{"compound": "CrSrKO₄", "space_group": "Pnma", "method": "r2SCAN+U", "effective density of states at the valence band edge at 300 K [cm⁻³]": 1e+20, "energy separation to the next valence band of the same spin [eV]": 0.00, "absolute energy difference between the majority- and minority-spin VBMs [eV]": 2.41}
{"compound": "MoCs₆P₄", "space_group": "P6₃mc", "method": "r2SCAN+rVV10 shifted to the HSE06 gap", "zero-frequency electronic refractive index": 2.52, "high-frequency relative permittivity": 6.37, "n(589 nm)": 3.04, "birefringence in the long-wavelength limit": 0.038, "optical birefringence at 589 nm": 0.182, "direct absorption edge (α = 1 μm⁻¹) [eV]": 1.55}
{"compound": "MgCu₂SiS₄", "space_group": "I4̄2m", "system": "F_S center", "method": "r2SCAN with HSE06 band edges", "charge-state transition level (+1/-1) referenced to the VBM [eV]": 1.70, "charge-state transition level (+1/-1) under the CBM [eV]": 1.27}
{"compound": "Bi₂CrSc₆", "space_group": "P6̄2m", "method": "r2SCAN + SOC", "total spin magnetisation (μ₀M_spin) [T]": 0.05}
{"compound": "Ni₃S", "space_group": "C2/m", "method": "DFT (PBEsol)", "E_form [eV per atom]": -0.2}
{"compound": "CrAsTe", "space_group": "Pca21", "system": "(100) surface, 12.6 Å film", "method": "HSE12", "calculated energy band gap [eV]": 0.8}
{"compound": "V₂Ti₂N₃", "space_group": "C2/m", "method": "DFT (r2SCAN)", "remark": "metallic, and in good metals electrons carry most of the heat", "electronic contribution to the thermal conductivity at 300 K (Wiedemann–Franz law) [W/mK]": 10, "Pugh's ratio B/G": 1.91, "compressional wave velocity [km s⁻¹]": 8.38, "sound velocity vT (shear mode) [km s⁻¹]": 4.66, "mean sound velocity vm [km s⁻¹]": 5.18, "TD [K]": 713, "κ_min [W/mK]": 2.1}
{"compound": "Ag₂Na₄I₅Cl", "space_group": "C2/m", "method": "AM05", "hole effective mass mh* harmonically averaged over directions [m_0]": 0.731}
{"compound": "CuBaO₄", "space_group": "P1̄", "method": "hybrid DFT (HSE06)", "remark": "without LO-TO splitting", "highest phonon wavenumber at q = 0 (without LO–TO splitting) [1/cm]": 1283}
{"compound": "In₂Bi₂S₅O", "space_group": "P1", "method": "DFT (r2SCAN)", "mean S–neighbor distance (4 nearest neighbors) [Å]": 2.762}
{"compound": "Sr2AlInSn3", "space_group": "C2/m", "system": "2 + 2 superlattice", "method": "DFT (PBEsol)", "E_form [eV per atom]": -0.4}
{"compound": "VTlK₂Se₄", "space_group": "I4̄2m", "system": "1.5 GPa", "method": "DFT (PBEsol)", "lowest optical-branch frequency at the BZ center (negative for an imaginary mode) [1/cm]": 43.98}
{"compound": "PtNb", "space_group": "P4/mmm", "method": "DFT (r2SCAN)", "ρ [g/cm³]": 14.80, "E_coh per atom [eV per atom]": 6.77, "DOS at EF [per eV per atom]": 0.561}
{"compound": "Au₃PdZr₂", "space_group": "P4mm", "method": "MACE-MPA-0 (machine-learned potential)", "E_form [eV per atom]": -0.7}
{"compound": "Fe₆CaGe₆", "space_group": "P6/mmm", "method": "PBEsol+DMFT", "long-time d-shell moment in the paramagnet (maximum over sites) [μB]": 1.078, "maximum short-time (τ = 0) d-shell moment [μB]": 1.961}
{"compound": "haydeeite (MgH₆Cu₃O₆Cl₂)", "system": "Clᵢ (q = 0) center, 36-atom cell, chemical potentials of the pure elements", "method": "r2SCAN+D4", "remark": "doubtful: it includes the strain energy of another functional's geometry", "E_form [eV]": 0.6}